Computed values

* NaCu2NbS4 (space group Ama2): r2SCAN computed band-gap energy 1.92 eV
* LaInTe2 (space group R3m), +2% uniaxial strain along [11-20], other dimensions held: HSE06 computed band-gap energy 1.08 eV